Computed values

Within r2SCAN, SnSi3Ge3C (Cm) is found to have a cell volume V (Z = 2) of 313.3 Å³.

monoclinic HfCu2Si2S6 (C2, No. 5) was studied in r2SCAN, where its unit cell volume equals 432.5 Å³, its number of atoms in the cell equals 22 and its volume per atom equals 19.66 Å³.

tetragonal Ag2BeF4 (I-42m, No. 121) was studied in SCAN, where its cell volume V equals 189.9 Å³, its number of formula units Z equals 2 and its volume per atom equals 13.56 Å³.

Within B3LYP, orthorhombic Al3AuPd2Ti3Li2 (Imm2, No. 44) is found to have a unit cell volume of 347.6 Å³ and a number of atoms in the cell of 22.

NaCl-type tin monophosphide was studied in PET-OMat-S (machine-learned potential), where its unit cell volume equals 175.4 Å³ and its number of atoms in the cell equals 8.

Within r2SCAN, orthorhombic PtCoMoV (Pmmm, No. 47) is found to have a unit cell volume of 54.04 Å³ and a number of formula units Z of 1.

Within r²SCAN+rVV10, monoclinic Sc3Ca2Sb4 (P2_1/c, No. 14) is found to have a unit cell volume of 463.0 Å³ and a number of formula units Z of 2.

tetragonal PdTa4 (I4/mmm, No. 139) was studied in r2SCAN, where its unit-cell volume equals 173.9 Å³ and its number of atoms in the cell equals 10.

Within SevenNet-l3i5 (machine-learned potential), MgSnO3 (R32) is found to have a unit-cell volume (hexagonal axes, Z = 6) of 351.5 Å³.

Within r2SCAN, C36 Zn2Ta (P6_3/mmc, No. 194) is found to have a unit cell volume of 349.0 Å³ and a number of formula units Z of 8.

CdHgZn3S5 (R3m) was studied in PBEsol, where its conventional cell volume (hexagonal axes) equals 644.4 Å³ and its number of formula units Z equals 3.

tetragonal CuPt5P (P4/mmm, No. 123) was studied in LDA, where its cell volume V equals 100.2 Å³, its number of formula units Z equals 1 and its volume per atom equals 14.32 Å³.

Pb5S2Se2Te (R3m) was studied in PBEsol, where its unit cell volume (hexagonal axes) equals 845.9 Å³, its number of atoms in the cell equals 30 and its volume per atom equals 28.20 Å³.

Ir3Cd7 (Im-3m) was studied in PBEsol, where its unit cell volume equals 816.3 Å³, its number of formula units Z equals 4 and its volume per atom equals 20.41 Å³.

rhombohedral Re2Sr2BaO9 (R-3m, No. 166) was studied in r2SCAN, where its volume of the unit cell (hexagonal axes, Z = 3) equals 546.8 Å³.

Within PBE, orthorhombic Sn8AuSb (C222, No. 21) is found to have a conventional cell volume (20 atoms) of 566.6 Å³.

Within r2SCAN, cubic Al3SmPb2O8 (Pn-3m, No. 224) is found to have a volume of the conventional unit cell (56 atoms) of 859.0 Å³.

monoclinic Na6I5Cl (C2/m, No. 12) was studied in SevenNet-0 (machine-learned potential), where its unit cell volume (Z = 2) equals 779.9 Å³.

Within HSE06, LiGaSn2P4 (I-4) is found to have a unit-cell volume of 365.3 Å³ and a number of formula units Z of 2.

Within PBEsol, tetragonal AlRhRuTa (P4mm, No. 99) is found to have a unit cell volume of 57.42 Å³ and a number of atoms in the cell of 4.

tetragonal Ni5MnPtFe (P4/mmm, No. 123) was studied in HSE06, where its cell volume equals 97.35 Å³, its number of atoms in the cell equals 8 and its volume per atom equals 12.17 Å³.

Within MACE-MPA-0 (machine-learned potential), CoNi2Zn (R-3m) is found to have a conventional cell volume (hexagonal axes) of 139.0 Å³, a number of formula units Z of 3 and a volume per atom of 11.58 Å³.

wurtzite AlN (P63mc) was studied in SCAN, where its unit cell volume (4 atoms) equals 41.39 Å³.

cubic Cu2O (red copper oxide) (Pn-3m, No. 224) was studied in r2SCAN, where its cell volume V equals 76.56 Å³, its number of formula units Z equals 2 and its volume per atom equals 12.76 Å³.